[DFT-r2SCAN] RbC6O2Br4 in P212121: bandgap pressure coefficient α_P = -35.9 meV/GPa, calculated band-gap deformation potential dE_g/d ln V = 0.29 eV, calculated rate of change of the minimum vertical gap with the natural logarithm of volume = 0.83 eV, logarithmic volume derivative of the magnetic moment = 0.04, bulk modulus = 8.1 GPa
[r2SCAN+U] corkite (PbFe₃(PO₄)(SO₄)(OH)₆): bandgap pressure coefficient α_P = -17.1 meV/GPa, calculated band-gap deformation potential dE_g/d ln V = 1.23 eV, calculated rate of change of the minimum vertical gap with the natural logarithm of volume = 1.23 eV, logarithmic volume derivative of the magnetic moment = 0.05, bulk modulus = 71.7 GPa
[r2SCAN+rVV10] half-Heusler LaPdBi: bandgap pressure coefficient α_P = 2.0 meV/GPa, calculated band-gap deformation potential dE_g/d ln V = -0.16 eV, calculated rate of change of the minimum vertical gap with the natural logarithm of volume = -5.96 eV, bulk modulus = 79.9 GPa
[DFT-r2SCAN] Cu₂O(PO₄) in Pnnm, No. 58: bandgap pressure coefficient α_P = 3.8 meV/GPa, calculated band-gap deformation potential dE_g/d ln V = -0.34 eV, calculated rate of change of the minimum vertical gap with the natural logarithm of volume = -1.02 eV, logarithmic volume derivative of the magnetic moment = 0.16, bulk modulus = 89.2 GPa
[DFT-r2SCAN] Ca6NbO8 in Fm-3m: bandgap pressure coefficient α_P = -15.9 meV/GPa, calculated band-gap deformation potential dE_g/d ln V = 1.74 eV, calculated rate of change of the minimum vertical gap with the natural logarithm of volume = 1.14 eV, logarithmic volume derivative of the magnetic moment = 0.15, bulk modulus = 110 GPa
[DFT-r2SCAN] SrYF₅ in C2/c, No. 15: bandgap pressure coefficient α_P = 36.8 meV/GPa, calculated band-gap deformation potential dE_g/d ln V = -3.00 eV, calculated rate of change of the minimum vertical gap with the natural logarithm of volume = -3.00 eV, bulk modulus = 81.6 GPa
[DFT-r2SCAN] YTi₂TaO₈ in C2/m, No. 12: bandgap pressure coefficient α_P = -23.8 meV/GPa, calculated band-gap deformation potential dE_g/d ln V = 3.17 eV, calculated rate of change of the minimum vertical gap with the natural logarithm of volume = 1.15 eV, bulk modulus = 133 GPa
[DFT-r2SCAN] Ca₅Ta₄O₁₅ in P-3c1, No. 165: bandgap pressure coefficient α_P = 16.5 meV/GPa, calculated band-gap deformation potential dE_g/d ln V = -2.54 eV, calculated rate of change of the minimum vertical gap with the natural logarithm of volume = -2.54 eV, bulk modulus = 154 GPa
[DFT-r2SCAN] FeP₃ in P-1, No. 2: bandgap pressure coefficient α_P = 7.0 meV/GPa, calculated band-gap deformation potential dE_g/d ln V = -1.07 eV, calculated rate of change of the minimum vertical gap with the natural logarithm of volume = -1.26 eV, bulk modulus = 152 GPa
[DFT-r2SCAN] Sr₂PdH₄ in Pnma, No. 62: bandgap pressure coefficient α_P = 20.2 meV/GPa, calculated band-gap deformation potential dE_g/d ln V = -0.99 eV, calculated rate of change of the minimum vertical gap with the natural logarithm of volume = -1.11 eV, bulk modulus = 48.9 GPa
[DFT-r2SCAN] Ge₇Si₂₅ in P1, No. 1: bandgap pressure coefficient α_P = -17.0 meV/GPa, calculated band-gap deformation potential dE_g/d ln V = 1.55 eV, calculated rate of change of the minimum vertical gap with the natural logarithm of volume = 1.62 eV, bulk modulus = 91.6 GPa
[r2SCAN+U] CrZrNbO₆ in P4₂nm, No. 102: bandgap pressure coefficient α_P = -9.8 meV/GPa, calculated band-gap deformation potential dE_g/d ln V = 2.13 eV, calculated rate of change of the minimum vertical gap with the natural logarithm of volume = 1.63 eV, logarithmic volume derivative of the magnetic moment = 0.23, bulk modulus = 216 GPa
[DFT-r2SCAN] InSnF₅ in Immm, No. 71: bandgap pressure coefficient α_P = -82.8 meV/GPa, calculated band-gap deformation potential dE_g/d ln V = 5.29 eV, calculated rate of change of the minimum vertical gap with the natural logarithm of volume = 2.42 eV, bulk modulus = 64.0 GPa
[DFT-r2SCAN] La2MgTiO6 in R-3: bandgap pressure coefficient α_P = 8.8 meV/GPa, calculated band-gap deformation potential dE_g/d ln V = -1.45 eV, calculated rate of change of the minimum vertical gap with the natural logarithm of volume = -1.41 eV, bulk modulus = 164 GPa
[DFT-r2SCAN] La₂Ag₂Ti₃O₁₀ in I4/mmm, No. 139: bandgap pressure coefficient α_P = -67.7 meV/GPa, calculated band-gap deformation potential dE_g/d ln V = 9.12 eV, calculated rate of change of the minimum vertical gap with the natural logarithm of volume = 4.00 eV, bulk modulus = 135 GPa
[r2SCAN+rVV10] Ba₂Te₃ in P-1, No. 2: bandgap pressure coefficient α_P = -72.3 meV/GPa, calculated band-gap deformation potential dE_g/d ln V = 1.94 eV, calculated rate of change of the minimum vertical gap with the natural logarithm of volume = 1.70 eV, bulk modulus = 26.9 GPa
[r2SCAN+rVV10] K3GaSe3 in P21/c: bandgap pressure coefficient α_P = 161 meV/GPa, calculated band-gap deformation potential dE_g/d ln V = -3.01 eV, bulk modulus = 18.7 GPa
[DFT-r2SCAN] CaAgAlF₆ in P-31c, No. 163: bandgap pressure coefficient α_P = 7.8 meV/GPa, calculated band-gap deformation potential dE_g/d ln V = -0.51 eV, calculated rate of change of the minimum vertical gap with the natural logarithm of volume = -0.51 eV, bulk modulus = 65.5 GPa
[DFT-r2SCAN] ZnAs2 in I4122: bandgap pressure coefficient α_P = 28.5 meV/GPa, calculated band-gap deformation potential dE_g/d ln V = -1.53 eV, calculated rate of change of the minimum vertical gap with the natural logarithm of volume = -3.42 eV, bulk modulus = 53.6 GPa [measured: ZnAs2 (P21/c): bulk modulus 56 GPa]